DFT results

PET-OMat-S (machine-learned potential) predicts that the Ti-Pb compound Ti5Pb3 (space group Cmmm) has a unit cell volume of 317.4 Å³, a number of formula units Z of 2 and a volume per atom of 19.84 Å³.
r2SCAN+SOC predicts that the Pt-Pd-Ga compound Pt2PdGa (space group Fmmm) has a volume of the conventional unit cell of 475.3 Å³ and a number of atoms in the cell of 32.
r2SCAN+rVV10 predicts that Pb3InTe4 (space group Fm-3m) has a volume of the unit cell (64 atoms) of 2137 Å³.
DFT (r2SCAN) predicts that the Hf-Mn-Co compound Hf5Mn4Co (space group P4/mmm) has a unit cell volume of 165.9 Å³ and a number of formula units Z of 1.
hybrid DFT (HSE06) gives LiIrPb2O6 (space group R3) a cell volume V (hexagonal axes, 30 atoms) of 370.8 Å³.
DFT (r2SCAN) gives the molybdenum rhodium boride MoRh2B4 (space group Immm) a cell volume V of 129.8 Å³ and a number of atoms in the cell of 14.
revPBE gives FeB-type MnB (space group Pnma) a unit-cell volume (Z = 4) of 67.76 Å³ and a volume per atom of 8.470 Å³.
vdW-DF2 predicts that Hf2SnSSe5 (space group Cm) has a cell volume V of 511.4 Å³, a number of atoms in the cell of 18 and a volume per atom of 28.41 Å³.
hybrid DFT (HSE06) gives thortveitite (Sc2Si2O7) (space group C2/m) a volume of the conventional unit cell of 252.7 Å³ and a number of formula units Z of 2.
DFT-PBEsol gives Al6AsN5 (space group Cm) a cell volume V (24 atoms) of 288.7 Å³.
PBE+D3(BJ) gives the chromium manganese oxide CrMn2O6 (space group Cmce) a cell volume V (36 atoms) of 395.0 Å³.
DFT-PBEsol predicts that YInSe2S (space group Cc) has a cell volume (20 atoms) of 515.7 Å³ and a volume per atom of 25.79 Å³.
PET-OMat-S (machine-learned potential) gives the Ti-Co-Cu compound Ti8Co3Cu (space group C222) a conventional cell volume (Z = 2) of 358.4 Å³.
SCAN gives the Y-Pt-Sn compound YPtSn (space group F-43m) a unit cell volume (Z = 4) of 283.8 Å³.
DFT (r2SCAN) predicts that Ga8B7N7Cl24 (space group P1) has a unit cell volume of 1084 Å³ and a number of atoms in the cell of 46.
DFT (r2SCAN) predicts that the Sn-Bi compound SnBi (space group R-3m) has a unit-cell volume (hexagonal axes, 6 atoms) of 177.4 Å³ and a volume per atom of 29.57 Å³.
DFT-PBEsol gives the copper bismuth oxide CuBiO2 (space group C2/m) a cell volume of 269.4 Å³ and a number of atoms in the cell of 16.
DFT (r2SCAN) gives the rubidium platinum carbide Rb2PtC2 (space group P-3m1) a cell volume V (Z = 1) of 131.5 Å³ and a volume per atom of 26.30 Å³.
hybrid DFT (HSE06) predicts that ilmenite-type CaSnO3 has a volume of the conventional unit cell (hexagonal axes) of 402.4 Å³ and a number of atoms in the cell of 30.
r2SCAN+rVV10 gives AgAlO2 (space group Pna21) a volume of the conventional unit cell (Z = 4) of 201.3 Å³.
DFT-PBEsol gives Cs2NaLiZn2Se4 (space group C222) a conventional cell volume (20 atoms) of 524.0 Å³.
DFT-PBE predicts that the lutetium copper selenide LuCuSe2 (space group P3m1) has a conventional cell volume (Z = 1) of 90.84 Å³.
DFT-PBEsol gives the Hf-Ti-Mo compound HfTi2Mo (space group F-43m) a volume of the unit cell (16 atoms) of 273.6 Å³.
hybrid DFT (HSE06) predicts that L11-ordered AuCu has a unit cell volume (hexagonal axes, 6 atoms) of 90.85 Å³.